[r²SCAN] Pd₂Sc₇TeSe (Imm2): mean atoms-in-molecules (AIM) charge on Sc = 1.31 e, mean atoms-in-molecules (AIM) charge on Pd = -2.91 e, mean atoms-in-molecules (AIM) charge on Te = -1.63 e, mean atoms-in-molecules (AIM) charge on Se = -1.72 e
[r²SCAN] Y₄As₃Se (Pm-3m): formation energy = -1.92 eV atom⁻¹
[r²SCAN with HSE06 band edges] Al₃InAs₄ (P-43m), Sn(In) defect: zero-phonon line (ZPL) for hole capture at q = 0 = 1.97 eV, relaxation energy for hole capture in charge state 0 = 0.14 eV, average phonon energy ⟨ħω⟩ for hole trapping at a defect of charge 0 = 29 meV, S (Huang–Rhys, lower bound) for h⁺ capture at q = 0 = 4.7, classical nonradiative hole-trapping barrier (defect charge 0 before capture) = 6.21 eV, peak photon energy emitted if hole capture by the 0 charge state is radiative = 1.83 eV
[r²SCAN+U] Mo₂InCaO₈ (I-4): absolute value of eQV_zz/h at the indium nucleus = 130 MHz, highest NQR transition frequency for In = 21.7 MHz
[r²SCAN] Ga₁₂Rh₆La (R-3m): electric field gradient V_zz at La = -2.27 ×10²¹ V/m², asymmetry parameter of the electric field gradient at La = 0.00, absolute value of eQV_zz/h at the lanthanum nucleus = 11.3 MHz, highest NQR transition frequency for La = 2.42 MHz, electric field gradient V_zz at Rh = 3.21 ×10²¹ V/m², asymmetry parameter of the electric field gradient at Rh = 0.65
[Meep, on r²SCAN] Hf2CS MAX phase (P63/mmc): wire-grid polarizer extinction ratio at 365 nm = 20.6 dB, optical transmission through the wire-grid polarizer (WGP) at 365 nm = 66 %
[HSE06] NiCd₂Tl₃F₉ (P-3m1): magnitude of the largest Ni magnetic moment within atomic spheres = 1.76 μB
[r²SCAN] zinc-blende gallium monophosphide (F-43m), (Hᵢ + Hᵢ) complex (remark: at or just beyond a band edge in HSE06): (+2/0) CTL above the VBM = -0.24 eV